Calculated properties

At the HISS level, NaUO₃ [Pm3̄m] (remark: another spin order may be lower) shows a total magnetic moment per formula unit of 1.0 μB.
At the r2SCAN level, ZrPb [Cmcm] shows a total magnetic moment per formula unit of 0.00 μB.
According to rev-vdW-DF2, CdMnCl₄ [C2/m] (remark: another spin order may be lower) has a total magnetic moment per formula unit of 5.00 μB.
According to r2SCAN, VCr₂Cu [P4/nmm] has a total magnetic moment per formula unit of 0.00 μB.
According to optB86b-vdW, K2PdHg2 [Cmce] has a total magnetic moment per formula unit of 0.00 μB.
At the r²SCAN+rVV10 level, Th₂PtSnGe₂ [Imm2] shows a total magnetic moment per formula unit of 0.00 μB.
According to r2SCAN, Hf₃NbC₄ [R3̄m] has a total magnetic moment per formula unit of 0.00 μB.
According to r2SCAN, Y₆Al₂N [Fm3̄m] has a total magnetic moment per formula unit of 0.00 μB.
According to r²SCANh, yellow TlI has a total magnetic moment per formula unit of 0.00 μB.
According to BEEF-vdW, Fe₂CoPt [I4̄m2] (remark: another spin order may be lower) has a total magnetic moment per formula unit of 7.34 μB.
According to HSEsol, ScGaO₃ [C2/m] has a total magnetic moment per formula unit of 0.00 μB.
At the r2SCAN level, CaCu5-type YFe₅ [P6/mmm] shows a total magnetic moment per formula unit of 12.13 μB.
According to r2SCAN, LiNiZnGe [F4̄3m] has a total magnetic moment per formula unit of 0.00 μB.
According to HSE06, BeGaB3O7 [C2221] has a total magnetic moment per formula unit of 0.00 μB.
At the HSE06 level, Li4SrN2 [I41/amd] shows a total magnetic moment per formula unit of 0.00 μB.
At the r²SCAN+U level, Ni₂BO₄ [Pnma] shows a total magnetic moment per formula unit of 3.00 μB.
At the HSE06 level, KAgO₂ [Cmcm] shows a total magnetic moment per formula unit of 0.00 μB.
According to r2SCAN, ZnSbP [P4₁2₁2] has a total magnetic moment per formula unit of 0.00 μB.
According to PBE, FeWO₄ [F4̄3m] has a total magnetic moment per formula unit of 4.00 μB.
According to r²SCAN+rVV10, CrTa₂Re₂O₁₅ [P1̄] has a total magnetic moment per formula unit of 0.00 μB.
At the MS-B86bl level, Mg2FePN4 [Fmm2] shows a total magnetic moment per formula unit of 0.00 μB.
According to HSEsol, CsCuS₄ [P2₁2₁2₁] has a total magnetic moment per formula unit of 0.00 μB.
According to r2SCAN, Zr2Fe3Ir [R-3m] has a total magnetic moment per formula unit of 6.64 μB.
According to AM05+SOC, Ta2MnRu3 [P4/mmm] (remark: other calculations of this phase find no net moment) has a total magnetic moment per formula unit of 4.38 μB.